Simulation summary

r²SCAN run on Zr3C (space group R-3m) finished: E_hull = 82 meV atom⁻¹, E_coh = 6.64 eV/atom, theoretical density = 6.28 g/cc
r²SCAN run on Ge2MnPd (space group P2_1/m) finished: theoretical density = 8.04 g/cc, signed distance to the hull of all other phases (positive above) = 36 meV atom⁻¹, E_coh = 4.04 eV/atom, D(E_F) = 0.29 per eV per atom
GGA-PBEsol run on HfLiPbRh (space group F-43m) finished: C44 = 80.15 GPa, VRH Poisson's ratio = 0.302, longitudinal wave speed c_L in a polycrystal = 4.140 km s⁻¹, transverse sound velocity v_t of the polycrystalline aggregate = 2.204 km s⁻¹, Debye temperature (elastic) = 285.9 K
HSE06 run on O6SnTa2 (space group C2/c) finished: calculated minimum direct band gap = 3.147 eV
AM05 run on B4CoCuFe2 (space group Imm2), -2.4% uniaxial strain along [100] finished: magnetization M = 0.17 Bohr magnetons per atom
r²SCAN run on Al3.5Rh0.5C3 (space group R-3m), random alloy finished: mean atomic volume = 11.6 Å3/atom
r²SCAN run on MnRhSi (space group Pnma), (201) surface finished: vacuum work function = 4.33 eV
r²SCAN run on AuIrV6 (space group Pm-3) finished: modulus of rigidity = 106 GPa, E-modulus = 271 GPa, negative ratio of transverse to axial strain = 0.27, theoretical density = 10.4 g/cc, K = 198 GPa, A^U = 0.29
r²SCAN run on AlAs4GaHgSi (space group I-4), (001) surface finished: surface energy γ = 0.73 J m⁻²
GGA-PBEsol run on CoReTi4 (space group Cmmm) finished: K_0 = 168 GPa
HSE06 run on monoclinic HfO2 (space group P21/c), interstitial N (remark: N_i(-3) can rearrange into a lower defect; the host may rearrange around N_i(-3); N_i can rearrange into a lower defect) finished: transition level (-3/-1) above E_v = 3.76 eV, transition level (-3/-1) below E_c = 1.93 eV
PBEsol+D3(BJ) run on Cd3Ge8Mg (space group R-3m) (remark: doubtful: it includes the strain energy of another functional's geometry) finished: formation enthalpy = 0.14 eV/atom
r²SCAN run on BiSbTi2 (space group Pbcm) finished: Ti 3d orbital occupancy per atom = 2.9, DOS-weighted average of E − E_F over occupied Ti 3d states = -1.78 eV, Bi 6s orbital occupancy per atom = 1.7, DOS-weighted average of E − E_F over occupied Bi 6s states = -11.34 eV, Bi 6p orbital occupancy per atom = 3.7, DOS-weighted average of E − E_F over occupied Bi 6p states = -2.91 eV
DD-r2SCANH with spin-orbit coupling run on I6PdSe2 (space group P-1) finished: E_g^dir − E_g (DD-r2SCANH) = 0.03 eV
r2SCAN with HSE06 band edges run on BiO19Ta7 (space group P-6c2), hydrogen interstitial finished: transition level (-1/+1) above E_v = 3.64 eV, transition level (-1/+1) below E_c = 0.78 eV
r²SCAN run on AuGaMg6 (space group I4/mmm) finished: ε_2^inter(3 eV) = 5.6, ε_2^inter(5 eV) = 1.5
G0W0 from r2SCAN run on VW3 (space group Fm-3m), start: r²SCAN finished: τ_e at 2 eV (G₀W₀) = 15.0 fs, electron IMFP at 2 eV (G0W0) = 8.5 nm, hot-hole lifetime at 2 eV (G0W0) = 9.7 fs, G0W0 hole inelastic mean free path at 2 eV = 4.0 nm, electron IMFP at 5 eV (G0W0) = 1.1 nm
r2SCAN+rVV10 run on RbS3YZn (space group Cmcm) finished: electron effective mass m* = 0.69 m0
r²SCAN run on GeO2 (space group I-42d), at 300 K finished: cutoff frequency for 50% of the phonon heat transport = 69 cm^-1, cutoff frequency for 90% of the phonon heat transport = 181 cm^-1
GGA-PBEsol run on Cu3Sb2Y (space group P-3m1) finished: density of states within about 0.2 eV of the Fermi energy = 0.125 states/eV per atom
r²SCAN run on Ba2InO6Sb (space group Fm-3m) finished: magnetization M = 0.00 Bohr magnetons per atom
r²SCAN run on L10 CrPt finished: L* (CIELAB colour) = 80, a* (CIELAB colour) = -4, b* value = -9, CIELAB chroma = 10
r²SCAN run on GePt6Y2 (space group C2/m) finished: free-carrier plasma frequency = 3.63 eV, RMS Fermi velocity = 5.09 ×10⁵ m/s, ρ_0 × λ = 20.1 ×10⁻¹⁶ Ω m², minimum unscreened plasma frequency = 3.32 eV, maximum plasma frequency = 3.98 eV, ρλ product along the best axis = 16.5 ×10⁻¹⁶ Ω m²
LDA run on As2In2STe5 (space group R3m) (remark: doubtful: it includes the strain energy of another functional's geometry) finished: formation enthalpy = -0.16 eV/atom